With MACE-MPA-0 (machine-learned potential), we obtain for Si4GeSn3 (space group Pmm2) a lowest optical-branch frequency at the BZ center (negative for an imaginary mode) of 63.64 cm⁻¹. With r2SCAN+D3(BJ), we obtain for Sn2TaSe4Te2 (space group C2/m) (under biaxial strain of +1% in the (001) plane) a lowest optical-branch frequency at the BZ center (negative for an imaginary mode) of -54.94 cm⁻¹. Calculations on MgCd2Zn2Se5 (space group I-4m2) (constrained to the MgHg2Zn2Se5 lattice) with PET-MAD-S 1.6 (machine-learned potential) yield a lowest optical-branch frequency at the BZ center (negative for an imaginary mode) of 36.42 cm⁻¹. With PBEsol, we obtain for Cd4Zn3S6Se (space group R3m) (at 3 GPa) a lowest optical-branch frequency at the BZ center (negative for an imaginary mode) of 22.19 cm⁻¹. Calculations on KAuS3 (space group C2/c) with PBEsol yield a lowest optical-branch frequency at the BZ center (negative for an imaginary mode) of 20.25 cm⁻¹. With r2SCAN, we obtain for MnAl2 (space group P6/mmm) (remark: not the ground state) a lowest optical-branch frequency at the BZ center (negative for an imaginary mode) of -108.2 cm⁻¹. Calculations on Hf5Ni (space group P4/mmm) (constrained to the Hf5Pd lattice) with HSE06 yield a lowest optical-branch frequency at the BZ center (negative for an imaginary mode) of 48.39 cm⁻¹. With HSE06, we obtain for stannite Cu2CdSiTe4 (space group I-42m) (under biaxial strain of +1% in the (001) plane) a lowest optical-branch frequency at the BZ center (negative for an imaginary mode) of 45.18 cm⁻¹. Calculations on scheelite-type barium molybdate(VI) (under biaxial strain of +1.5% in the (001) plane, other dimensions fixed) with PBEsol yield a lowest optical-branch frequency at the BZ center (negative for an imaginary mode) of 76.80 cm⁻¹, an average electronic part of the relative permittivity of 3.590, a zero-frequency electronic refractive index (directional average) of 1.895 and a birefringence Δn (n_e − n_o) of -0.006. With GFN1-xTB (tight binding), we obtain for HfTi3Se8 (space group C2/m) (remark: doubtful: it relaxed to a cell whose proportions differ from the given one's by over 8%) a lowest optical-branch frequency at the BZ center (negative for an imaginary mode) of 65.37 cm⁻¹. With PBEsol, we obtain for RbNaAsH (space group P3m1) (constrained to the CsNaAsH lattice) a lowest optical-branch frequency at the BZ center (negative for an imaginary mode) of 46.38 cm⁻¹. Calculations on rock-salt hafnium(III) nitride (space group Fm-3m) (shear strain of +1.8% between the [110] and [001] directions) with PBEsol yield a lowest optical-branch frequency at the BZ center (negative for an imaginary mode) of 500.4 cm⁻¹, a λ_e-ph of 0.713 and a mean free path of electrons at 300 K of 6.055 nm. Calculations on Si5GeSn4 (space group I-4m2) with r2SCAN yield a lowest optical-branch frequency at the BZ center (negative for an imaginary mode) of 59.40 cm⁻¹. Calculations on In2GaAlP4 (space group Pm) (uniaxial [010] strain of -3%, laterally clamped) with r2SCAN yield a lowest optical-branch frequency at the BZ center (negative for an imaginary mode) of 52.90 cm⁻¹. With PET-MAD-S 1.6 (machine-learned potential), we obtain for PbSnSSe (space group R-3m) (under biaxial strain of -1% in the (0001) plane) a lowest optical-branch frequency at the BZ center (negative for an imaginary mode) of 25.95 cm⁻¹. With r2SCAN, we obtain for MnSnF6 (space group P-1) (remark: not the ground state) a lowest optical-branch frequency at the BZ center (negative for an imaginary mode) of 102.6 cm⁻¹.